Simulation summary

| Formula | Symmetry | Method | Remark | Result |
|---|---|---|---|---|
| ordered PbTe0.25S0.75 | Pm-3m | PET-OMAD-S (machine-learned potential) | doubtful: the cell and its end members may not have kept one structure | energy of mixing from PbTe and PbS in the Fm-3m structure 67.11 meV/atom |
| ordered Ge0.5Si0.5O2 | I-4 | PBEsol | - | mean electron effective mass 0.55 electron masses |
| MgThSnBr8 | I-4 | optB86b-vdW | - | formation energy -1.4 eV per atom |
| SrPtSn3 | I4mm | PBE | - | volume 27 Å³ per atom |